1. rhombohedral MgTi₂C in R3m, N_C, 1 in 7: r²SCAN lattice constant a 3.086 Å, lattice constant c 22.32 Å, mean distance from the doped site to its 6 nearest neighbours 2.084 Å, change in volume per atom -0.850 %
2. film of InSe (0001) [P-6m2] on rhombohedral CrGeTe₃ (0001): r2SCAN+rVV10 work of separation 0.27 J/m², shortest distance across 3.88 Å, interface dipole 0.04 eV